Computed values

Q: What does phonons at Γ and the response to a field (r2SCAN+rVV10) give for SbSe2 (Cmc21)?
A: The low-frequency dielectric constant used as input to AMSET is 105.6 and the effective phonon energy for polar optical scattering is 16 meV.

Task: estimate the phonons at Γ and the response to a field (r2SCAN) result for HgMgTe$_{2}$ (I$\bar{4}$2d, #122) (temperature: 600, bands: hse06, carriers: holes, doping: 19).
Answer: low-frequency dielectric constant used as input to AMSET 13.3 and effective phonon energy for polar optical scattering 13 meV

Task: estimate the phonons at Γ and the response to a field (r2SCAN) result for AlScCO (P6$_{3}$mc, #186) (temperature: 300, bands: hse06, carriers: electrons, doping: 19).
Answer: low-frequency dielectric constant used as input to AMSET 19.1 and effective phonon energy for polar optical scattering 77 meV

Task: estimate the phonons at Γ and the response to a field (r2SCAN) result for SnPtTe (P2$_{1}$3, #198).
Answer: low-frequency dielectric constant used as input to AMSET 36.9 and effective phonon energy for polar optical scattering 19 meV

Task: estimate the phonons at Γ and the response to a field (r2SCAN) result for SnPd$_{3}$O$_{8}$ (P2$_{1}$/c, #14) (temperature: 900, bands: hse06, carriers: electrons, doping: 19).
Answer: low-frequency dielectric constant used as input to AMSET 18.1 and effective phonon energy for polar optical scattering 50 meV

Task: estimate the phonons at Γ and the response to a field (r2SCAN) result for AgCuAl2S4 (I-42m).
Answer: low-frequency dielectric constant used as input to AMSET 7.8 and effective phonon energy for polar optical scattering 50 meV

Q: What does phonons at Γ and the response to a field (r2SCAN) give for half-Heusler PbPdZr (temperature: 900, bands: hse06, carriers: holes, doping: 19)?
A: The low-frequency dielectric constant used as input to AMSET is 24.8 and the effective phonon energy for polar optical scattering is 25 meV.

Q: What does phonons at Γ and the response to a field (r2SCAN) give for ZnHgMg$_{2}$Sb$_{4}$ (P2$_{1}$, #4) (temperature: 600, bands: hse06, carriers: electrons, doping: 19)?
A: The low-frequency dielectric constant used as input to AMSET is 33.6 and the effective phonon energy for polar optical scattering is 11 meV.

Task: estimate the phonons at Γ and the response to a field (r2SCAN) result for Sn$_{7}$SiO$_{16}$ (Immm, #71).
Answer: low-frequency dielectric constant used as input to AMSET 13.5 and effective phonon energy for polar optical scattering 72 meV

Task: estimate the phonons at Γ and the response to a field (r2SCAN) result for AlZn$_{2}$AgTe$_{4}$ (I$\bar{4}$2m, #121).
Answer: low-frequency dielectric constant used as input to AMSET 10.2 and effective phonon energy for polar optical scattering 25 meV